{"compound": "tetragonal LaMo₂Si₂C", "space_group": "P4/mmm", "method": "r2SCAN", "cell volume V (Z = 1) [Å³]": 98.34, "volume per atom [Å³]": 16.39}
{"compound": "triclinic LiCu₃O₄", "space_group": "P-1", "method": "r2SCAN", "cell volume V [Å³]": 79.04, "number of formula units Z": 1}
{"compound": "monoclinic Ag₃AuSb₄Te₄", "space_group": "Pc", "method": "r2SCAN+rVV10", "cell volume V (24 atoms) [Å³]": 670.3}
{"compound": "tetragonal Ca₂MgMn₂O₂N₂", "space_group": "I4/mmm", "method": "r2SCAN", "cell volume V [Å³]": 226.3, "number of formula units Z": 2}
{"compound": "tetragonal CdIn₂S₄", "space_group": "I-4", "method": "MACE-MPA-0 (machine-learned potential)", "cell volume V (Z = 2) [Å³]": 377.6}
{"compound": "orthorhombic BaLa₂NiO₅", "space_group": "Immm", "method": "r2SCAN+U", "cell volume V [Å³]": 278.1, "number of formula units Z": 2}
{"compound": "BaZn2O3", "space_group": "Immm", "method": "MACE-MPA-0 (machine-learned potential)", "cell volume V (Z = 2) [Å³]": 167.2}
{"compound": "orthorhombic Pd₂Cu₂Au₇", "space_group": "Immm", "method": "r2SCAN", "cell volume V (22 atoms) [Å³]": 365.9, "volume per atom [Å³]": 16.63}
{"compound": "orthorhombic Sr₂ZrTiO₆", "space_group": "Pmm2", "method": "PBE", "cell volume V [Å³]": 136.3, "number of atoms in the cell": 10, "volume per atom [Å³]": 13.63}
{"compound": "tetragonal Cu₂PSe₄", "space_group": "I-42m", "method": "r2SCAN", "cell volume V [Å³]": 315.0, "number of formula units Z": 2}
{"compound": "Ti3PdC", "space_group": "Imma", "method": "r2SCAN", "cell volume V (Z = 4) [Å³]": 284.2}
{"compound": "tetragonal Fe₃Zn", "space_group": "I4/mmm", "method": "MACE-MPA-0 (machine-learned potential)", "remark": "doubtful: it relaxed to a cell whose proportions differ from the given one's by over 8%", "cell volume V [Å³]": 97.80, "number of formula units Z": 2}
{"compound": "SrOsCdH6", "space_group": "F-43m", "method": "r2SCAN", "cell volume V (Z = 4) [Å³]": 381.2, "volume per atom [Å³]": 10.59}
{"compound": "ScInGaAl3P6", "space_group": "P3", "method": "r2SCAN", "cell volume V (Z = 1) [Å³]": 266.8, "volume per atom [Å³]": 22.24}
{"compound": "rhombohedral CaLa₂Ir", "space_group": "R3m", "method": "AM05", "cell volume V (hexagonal axes) [Å³]": 431.6, "number of formula units Z": 3}
{"compound": "cubic Ba₂ZrPtO₆", "space_group": "Fm-3m", "method": "LDA", "cell volume V (40 atoms) [Å³]": 529.5}